Simulation summary

Ti3Ni2In3 (P-62m) by r2SCAN -> titanium electric field gradient (Vzz) 3.71 ×10²¹ V/m², EFG asymmetry (Ti) 0.65, Ti quadrupolar coupling constant CQ (absolute value) 22.2 MHz, frequency of the uppermost Ti NQR line 4.54 MHz, nickel electric field gradient (Vzz) 1.21 ×10²¹ V/m², EFG asymmetry (Ni) 0.00
NaLi2ICl6 (P1) by HSE06 -> theoretical energy gap 3.1 eV
CaRu2Ge2 (I4/mmm) by r2SCAN -> ρa(300 K) 22 μΩ-cm, resistivity parallel to c at room temperature 43 μΩ-cm
Fe2CoZn (P4mm) by PET-OMat-S (machine-learned potential) (remark: doubtful: it relaxed to a cell whose proportions differ from the given one's by over 8%) -> lowest zone-center optical phonon frequency (negative if imaginary) 169.2 1/cm
VCrC (P-31m) by r²SCAN+rVV10 -> atomic volume 10 Å3/atom
Sr3Pd3Ga2Sn (Imm2) by r²SCAN+SOC (remark: doubtful: it includes the strain energy of another functional's geometry) -> energy relative to the Amm2 ordering 3.250 meV per atom
Sr6SeS5 (C2/m) by r²SCAN+rVV10 -> elastic tensor component C44 44.0 GPa, elastic tensor component C55 44.0 GPa, elastic tensor component C66 35.2 GPa, elastic tensor component C15 -12.4 GPa, elastic tensor component C25 12.3 GPa, elastic tensor component C35 0.0 GPa
In4SnTe4 (I-4), temperature: 600, bands: hse06, carriers: electrons, doping: 19 by AMSET without the carriers' screening of phonons (r²SCAN's bands fitted to HSE06's, with spin-orbit coupling) -> ratio of POP to total scattering rate for electrons in the pristine crystal at T = 600 K 95 %, 1/τ_POP (electrons, pure crystal, 600 K) 35.5 per ps, σ (AMSET, ne = 10¹⁹ cm⁻³, T = 600 K) 383 S/cm, Seebeck coefficient calculated with AMSET at 600 K and an electron concentration of 10¹⁹ cm⁻³ -125 μV K⁻¹
Na2YBiTe2Se2 (P2/m) by LDA (remark: doubtful: it includes the strain energy of another functional's geometry) -> formation energy -1.0 eV/atom
WOBr4 (I4), bromine-site selenium (Se_Br), in equilibrium with the phases into which the crystal would decompose by r²SCAN+rVV10 with HSE06 band edges (remark: further charges may be stable) -> defect formation enthalpy with the Fermi energy at midgap 1.23 eV
PH4At (P4/nmm) by r²SCAN shifted to the HSE06 gap+SOC -> refractive index perpendicular to the c axis at 589 nm 2.35, refractive index n in the crystallographic c direction at λ = 589 nm 2.40
Hf4InC2P (P-6m2) by r2SCAN -> density of states at the Fermi level 0.36 per eV per atom
BaCo2SbF8 (P-1) by r²SCAN+U -> Co local moment 2.23 μ_B
MnSnO3 (C2/c) by HSE06 -> theoretical minimum direct band gap 2.57 eV, theoretical SOC-corrected band gap 2.40 eV
NaCl-type ErSb by HSE06 -> intrinsic S at room temperature (DOS scattering model) -2 μV K⁻¹, intrinsic S at T = 600 K (DOS scattering model) -3 μV K⁻¹, intrinsic S at T = 900 K (DOS scattering model) -4 μV K⁻¹
Sc2Rh6B (Fm-3m) by HSEsol -> density of states within about 0.2 eV of the Fermi energy 0.469 states/eV per atom
CoTeMoO6 (P21212), nanosheet, 1 layer by rVV10 (remark: not the ground state) -> formation energy -1.5 eV/atom
GeSi8C (R3m) by vdW-DF3-opt2 -> atomic volume 19 Å3/atom
Na2La2PaSe6 (C2/m) by r²SCAN+rVV10 -> La 5d orbital occupancy per atom 1.7, La 4f orbital occupancy per atom 0.2, occupied La 4f band centre relative to the VBM -2.36 eV, Pa 6d orbital occupancy per atom 2.4, Pa 5f orbital occupancy per atom 1.8, occupied Pa 5f band centre relative to the VBM -1.03 eV
Tl3AtF2 (P21/m) by r²SCAN+rVV10 -> formation energy -1.5 eV/atom
NaCuTiS3 (Pnma), titanium-site aluminum (Al_Ti) by r²SCAN with HSE06 band edges (remark: further charges may be stable) -> trap level Et − Ev (0/-1) 0.51 eV, trap depth Ec − Et (0/-1) 0.45 eV
Na2SrCdAs2 (Pmc21) by r²SCAN+rVV10 -> nearest-neighbour Cd–As distance 2.72 Å, nearest-neighbour Na–As distance 2.89 Å, nearest-neighbour Sr–As distance 3.08 Å
HgZn4STe4 (R3m), -0.5% uniaxial strain along [1-100] by r2SCAN -> lowest zone-center optical phonon frequency (negative if imaginary) 18.83 1/cm
Pb3Zr2TiO9 (P3m1) by r2SCAN (remark: signs depend on the cell's orientation) -> electro-optical coefficient r33 -13.6 pm/V, electro-optical coefficient r51 -11.2 pm/V, electro-optical coefficient r22 7.46 pm/V, electro-optical coefficient r13 -5.04 pm/V
C15H16O2S2 (P-1) by r²SCAN+rVV10 -> conduction-band effective mass at 15° from [111] 3.5 m0, conduction-band effective mass at 15° from [01−1] 4.3 m0, conduction-band effective mass at 27° from [1−10] 20 m0
Ga2Te5 (I4/m), +2.25% uniaxial strain along [100] by LDA -> energy difference ΔE with respect to the unstrained lattice 2.182 meV per atom, applied uniaxial stress (σ > 0 for tension) 1.041 GPa
BaZnO2 (P3121) by GW (G0W0@r²SCAN) -> theoretical minimum direct band gap 4.40 eV, quasiparticle residue at the top of the valence band 0.76, spectral weight of the quasiparticle peak at the CBM 0.83, theoretical SOC-corrected band gap 4.37 eV, theoretical min. direct gap (incl. SOC) 4.40 eV
Ag2TeI4 (I4/m), -0.8% biaxial strain in the (100) plane by r2SCAN -> atomic volume 37 Å3/atom
Mn4FePtNi4 (P4/m) by PET-OMat-S (machine-learned potential) -> formation energy -0.1 eV/atom
AuAgCuIn (P3m1), (11-20) surface, 8.9 Å film by SevenNet-0 (machine-learned potential) -> surface formation energy 0.5 J/m²
Sc3Ni4Si4 (Immm) by r2SCAN -> nearest-neighbour Ni–Si distance 2.23 Å, nearest-neighbour Sc–Si distance 2.81 Å, nearest-neighbour Sc–Ni distance 2.85 Å
In12Ga4Ir2O15 (Pnn2), missing oxygen atom (V_O), site 4c at 0.2 0.56 0.23 by DD-RSH-CAM (remark: further charges may be stable; By its imaginary polar vibration the perfect crystal would distort at 0 K, and these numbers are for the undistorted form) -> trap level Et − Ev (+2/0) 1.61 eV, trap depth Ec − Et (+2/0) 1.05 eV